Simulation summary

PbCu2O2 in C2/c, temperature: 300
functional: Boltzmann equation in the hybrid HSE06
orientation-averaged phonon thermal conductivity at 300 K calculated with the HSE06 hybrid functional: 3.48 W m⁻¹ K⁻¹
lattice thermal conductivity along the least conductive direction at 300 K (BTE, HSE06): 2.82 W m⁻¹ K⁻¹
max-to-min anisotropy ratio of the phonon thermal conductivity at 300 K from HSE06 BTE calculations: 1.57
average phonon linewidth as a percentage of frequency at 300 K from a BTE calculation at the HSE06 level: 2.13 %
coherence (tunnelling) conductivity normalised to total κ_L at 300 K (HSE06 + BTE): 5.09 %